First-principles data

Within r²SCAN, hafnium(IV) nitride (No. 227) is found to have a bulk modulus K of 230 GPa. Experimentally, Hf3N4 (phase not stated) has a bulk modulus of 227 GPa. Within HSE, Mn on Sn's site in Sn2O(SO4) (P-421c) (site 8e at 0.01 0.16 0.13) is found to have a (3+/1+) transition level above the valence band of 0.11 eV, a (3+/1+) transition level below the conduction band of 4.49 eV, a (1+/0) donor level above the valence band of 0.89 eV, a donor ionization energy (1+/0) of 3.71 eV, a (0/3-) transition level above the valence band of 3.80 eV and a (0/3-) transition level below the conduction band of 0.79 eV. GaZr₄SiC₂ (No. 187) was studied in AM05, where its electronic density of states near the Fermi level (within about 0.2 eV) equals 0.348 states/eV per atom. Within r²SCAN, CaBaSi (No. 129) is found to have an electron effective mass mn* (density of states) of 0.24 m0, a conduction band effective density of states Nc at 300 K of 2.9e+18 cm⁻³, an energy distance from the lowest conduction band to the next of 0.87 eV, an effective mass (holes) of 1.0 m0, a mh* (DOS) of 1.7 m0 and a VB effective density of states at 300 K of 5.6e+19 cm⁻³.